Computed values

CoRh₂MgC in No. 123
functional: HSE
remark: other calculations of this phase find no net moment
magnetic moment: 2.11 μB per formula unit

PuSbTe in No. 129
functional: HSE
remark: other calculations of this phase find no net moment
total magnetic moment per formula unit: 4.97 μB

IrLaSe in No. 129
functional: r²SCAN
remark: the magnetic order is undecided
total magnetization per formula unit: 0.8 μB

CoAu₇ in No. 225
functional: WC
remark: not the ground state
magnetic moment: 1.82 μB per formula unit

YMnInBr6 in P-31c
functional: r2SCAN+U+rVV10
magnetic moment per formula unit: 0.00 μB

CdPt₂Fe in No. 123
functional: r²SCAN
remark: other calculations of this phase find no net moment
net magnetic moment: 3.98 μB per formula unit

PdCs₂TeO₅ in No. 6
functional: GGA-PBE
magnetic moment per formula unit: 0.00 μB

NpPa₃Cs₄S₁₂ in No. 229
functional: r2SCAN+rVV10
net moment: 0.00 μB/formula unit